With r²SCAN shifted to the HSE06 gap, we obtain for Er2Te4O11 (space group C2/c, #15) a refractive index at 46° from [001] at a wavelength of 589 nm of 2.01, a refractive index for 589 nm light polarised parallel to the b-axis of 2.15 and an index of refraction at 30° to the a-axis for a wavelength of 589 nm of 2.27.

Calculations on Cs3ZnI5 (space group Pnma, #62) with r²SCAN+rVV10 shifted to the HSE06 gap yield an index of refraction for a-polarized light (589 nm) of 1.89, a refractive index for 589 nm light polarised parallel to the b-axis of 1.91 and a refractive index n in the crystallographic c direction at λ = 589 nm of 1.90.

With r²SCAN shifted to the HSE06 gap with spin–orbit coupling, we obtain for Li5NAt2 (space group Immm, #71) an index of refraction for a-polarized light (589 nm) of 2.23, a refractive index for 589 nm light polarised parallel to the b-axis of 2.26 and a refractive index n in the crystallographic c direction at λ = 589 nm of 2.24.

Calculations on Eu2SiS4 (space group P2_1/m, #11) with r²SCAN shifted to the HSE06 gap yield a refractive index for 589 nm light polarised parallel to the b-axis of 2.44, a principal refractive index at 589 nm (axis close to the bc-plane normal) of 2.45 and a refractive index at 5° from [001] at a wavelength of 589 nm of 2.82.

With r²SCAN+U shifted to the HSE06 gap, we obtain for Zn2CrTa2O8 (space group C2/c, #15) a refractive index at 27° from [001] at a wavelength of 589 nm of 2.23, an index of refraction at 25° to the a-axis for a wavelength of 589 nm of 2.30 and a refractive index for 589 nm light polarised parallel to the b-axis of 2.34.

With r²SCAN shifted to the HSE06 gap, we obtain for YNbO4 (space group P2/c, #13) a refractive index at 11° from [001] at a wavelength of 589 nm of 2.09, a refractive index for 589 nm light polarised parallel to the b-axis of 2.12 and an index of refraction at 17° to the a-axis for a wavelength of 589 nm of 2.23.

With r²SCAN shifted to the HSE06 gap with spin–orbit coupling, we obtain for Ba8AuBi5 (space group I-4, #82) an ordinary index no at 589 nm (E ⊥ c) of 3.06 and a refractive index n in the crystallographic c direction at λ = 589 nm of 3.08.

With r²SCAN+rVV10 shifted to the HSE06 gap, we obtain for Rb2HgCl4 (space group P21/m) a refractive index for 589 nm light polarised parallel to the b-axis of 1.71, a principal refractive index at 589 nm (axis close to the bc-plane normal) of 1.73 and a refractive index at 9° from [001] at a wavelength of 589 nm of 1.75.

With r²SCAN shifted to the HSE06 gap, we obtain for Ba3Er2O5F2 (space group I4/mmm, #139) an ordinary index no at 589 nm (E ⊥ c) of 1.86 and a refractive index n in the crystallographic c direction at λ = 589 nm of 1.84.

Calculations on KLaS2 (space group R-3m) with r²SCAN+rVV10 shifted to the HSE06 gap yield an ordinary index no at 589 nm (E ⊥ c) of 2.28 and a refractive index n in the crystallographic c direction at λ = 589 nm of 2.14.

With r²SCAN+rVV10 shifted to the HSE06 gap, we obtain for CsFeS2 (space group Immm) an index of refraction for a-polarized light (589 nm) of 2.63, a refractive index for 589 nm light polarised parallel to the b-axis of 2.32 and a refractive index n in the crystallographic c direction at λ = 589 nm of 2.24.

Calculations on Na6Pb3P4S16 (space group R3m, #160) with r²SCAN shifted to the HSE06 gap yield an ordinary index no at 589 nm (E ⊥ c) of 2.45 and a refractive index n in the crystallographic c direction at λ = 589 nm of 2.37.

With r²SCAN+rVV10 shifted to the HSE06 gap, we obtain for Ca3SnBr8 (space group R-3m) an ordinary index no at 589 nm (E ⊥ c) of 2.01 and a refractive index n in the crystallographic c direction at λ = 589 nm of 1.94.

As measured, CaLa2S4 (I-43d) has a refractive index of 2.6 (single crystal, long-wavelength electronic limit n_inf, extrapolated). Calculations on CaLa2S4 (space group I-42d, #122) with r²SCAN shifted to the HSE06 gap yield an ordinary index no at 589 nm (E ⊥ c) of 2.68 and a refractive index n in the crystallographic c direction at λ = 589 nm of 2.71.

Calculations on RbGdCdS3 (space group Cmcm, #63) with r²SCAN+rVV10 shifted to the HSE06 gap yield an index of refraction for a-polarized light (589 nm) of 2.33, a refractive index for 589 nm light polarised parallel to the b-axis of 2.21 and a refractive index n in the crystallographic c direction at λ = 589 nm of 2.34.

Calculations on Rb2Mo3O9(SeO3) (space group P6_3, #173) with r²SCAN shifted to the HSE06 gap yield an ordinary index no at 589 nm (E ⊥ c) of 2.17 and a refractive index n in the crystallographic c direction at λ = 589 nm of 2.11.

Calculations on Eu2Mg(BO3)2 (space group C2/m, #12) with r²SCAN shifted to the HSE06 gap yield a refractive index n in the crystallographic c direction at λ = 589 nm of 1.89, a refractive index for 589 nm light polarised parallel to the b-axis of 1.92 and a refractive index along a* (λ = 589 nm) of 2.02.

With r²SCAN+U shifted to the HSE06 gap, we obtain for La2CuFeO6 (space group C2/m, #12) an index of refraction at 18° to the a-axis for a wavelength of 589 nm of 3.93, a refractive index at 18° from [001] at a wavelength of 589 nm of 4.13 and a refractive index for 589 nm light polarised parallel to the b-axis of 4.75.

With r²SCAN+U shifted to the HSE06 gap, we obtain for KMn2O4 (space group P-1, #2) an index of refraction at 589 nm almost perpendicular to the ab-plane of 1.90, an index of refraction at 589 nm along a principal axis tilted 37° from b of 2.24 and an index of refraction at 41° to the a-axis for a wavelength of 589 nm of 2.36.

Calculations on CuSeO3 (space group P2_1/c, #14) with r²SCAN shifted to the HSE06 gap yield a refractive index for 589 nm light polarised parallel to the b-axis of 1.95, an index of refraction at 17° to the a-axis for a wavelength of 589 nm of 2.03 and a refractive index at 54° from [001] at a wavelength of 589 nm of 2.05.

With r²SCAN shifted to the HSE06 gap, we obtain for NdPmO2Se (space group P3m1, #156) an ordinary index no at 589 nm (E ⊥ c) of 2.32 and a refractive index n in the crystallographic c direction at λ = 589 nm of 2.36.

With r²SCAN shifted to the HSE06 gap, we obtain for AgTeO4 (space group P21/c) a refractive index for 589 nm light polarised parallel to the b-axis of 4.42, an index of refraction at 22° to the a-axis for a wavelength of 589 nm of 3.21 and a refractive index at 38° from [001] at a wavelength of 589 nm of 5.17.

Calculations on KAgPuBr5 (space group C2/c, #15) with r²SCAN+rVV10 shifted to the HSE06 gap yield a refractive index at 29° from [001] at a wavelength of 589 nm of 1.80, an index of refraction at 49° to the a-axis for a wavelength of 589 nm of 1.81 and a refractive index for 589 nm light polarised parallel to the b-axis of 1.82.

Calculations on Cs2KTaTe4 (space group I-42m, #121) with r²SCAN+rVV10 shifted to the HSE06 gap yield an ordinary index no at 589 nm (E ⊥ c) of 2.81 and a refractive index n in the crystallographic c direction at λ = 589 nm of 2.63.